Calculated properties

compound & space group & functional & remark & result \\
\hline
B4 Rh8 Zn5 & Cmmm & r²SCAN+SOC & The undoped crystal's own electrons and holes change the coefficient by 10 μV/K or more up to 10²¹ per cm³ at 300 K, up to 10²¹ at 600 K and up to 10²¹ at 900 K, and the second set's often at heavier doping and lower temperature too. Those values hang on the overlap, and on giving electrons and holes the same relaxation time. r2SCAN can close a real gap & Seebeck tensor component S$_{aa}$ at 300 K without doping -1 uV/K; Seebeck tensor component S$_{aa}$ at 600 K without doping -2 uV/K; Seebeck tensor component S$_{aa}$ at 900 K without doping -4 uV/K; Seebeck coefficient along b at zero doping and T = 300 K 0 uV/K; Seebeck coefficient along b at zero doping and T = 600 K -1 uV/K; Seebeck coefficient along b at zero doping and T = 900 K -6 uV/K \\
B4 Y1 & P4/mbm & r²SCAN+SOC & The undoped crystal's own electrons and holes change the coefficient by 10 μV/K or more up to 10²¹ per cm³ at 300 K, up to 10²¹ at 600 K and up to 10²¹ at 900 K, and the second set's often at heavier doping and lower temperature too. Those values hang on the overlap, and on giving electrons and holes the same relaxation time. r2SCAN can close a real gap. HSE06 gives these bands no gap & Seebeck tensor component S$_{aa}$ at 300 K without doping -3 uV/K; Seebeck tensor component S$_{aa}$ at 600 K without doping -9 uV/K; Seebeck tensor component S$_{aa}$ at 900 K without doping -13 uV/K; undoped c-axis Seebeck coefficient at 300 K 7 uV/K; undoped c-axis Seebeck coefficient at 600 K 12 uV/K; undoped c-axis Seebeck coefficient at 900 K 15 uV/K \\